| Compound | Space group | Method | Remark | Result |
|---|---|---|---|---|
| Cd2Si2PAs3 | C2 | CAM-B3LYP | - | calculated widest gap near the Fermi level 4.230 eV; calculated gap between filled and empty levels 4.230 eV |
| CrRh2Ir | P4/mmm | r²SCAN | - | resistivity times mean free path along worst axis 6.04 ×10⁻¹⁶ Ω m² |
| glassy antimony-tellurium (22 at.% Sb and 78 at.% Te) | - | r²SCAN+rVV10 | a learned potential made the glass; this method failed its lab check; its conductivities tend to be low | Allen-Feldman thermal conductivity at 300 K 0.161 W/(m K); thermal diffusivity at 300 K 0.141 mm²/s |
| CsCr(PO4)2 | C2/m | r²SCAN+U | - | quadrupole coupling size (Cr) 17.9 MHz; highest NQR line (Cr) 9.54 MHz; field gradient Vzz (P) -4.10 ×10²¹ V/m²; field gradient's asymmetry (P) 0.17 |